First-principles data

Sn$_3$Sr (P4mm) by r2SCAN meta-GGA -> absorptive part of the interband relative permittivity at 0.5 eV 95, absorptive part of the interband relative permittivity at 0.75 eV 75, absorptive part of the interband relative permittivity at 1 eV 58, absorptive part of the interband relative permittivity at 1.25 eV 43, absorptive part of the interband relative permittivity at 1.5 eV 32, absorptive part of the interband relative permittivity at 2 eV 21
GaAu$_2$ (Cmc2$_1$) by r2SCAN meta-GGA -> minimum gold–gallium bond distance d$_{min}$ 2.61 angstrom
MoV$_2$TaP$_4$ (Pmm2) by PET-OMat-S (machine-learned potential) -> lowest q = 0 optical phonon frequency ν$_{opt}$ (minus sign if imaginary) 83.43 cm^-1
C$_{15}$H$_{11}$AgCl$_3$N$_5$O$_3$ (P-1) by r2SCAN+rVV10 shifted to the HSE06 gap -> energy at which direct absorption first reaches 1 per micrometre 2.96 eV, computed absorption onset energy minus bandgap 0.03 eV, α$_{direct}$ at λ = 589 nm 0.00 per μm, η$_{max}$ of an ideal 0.5 μm thick solar cell (direct transitions only) 3.6 %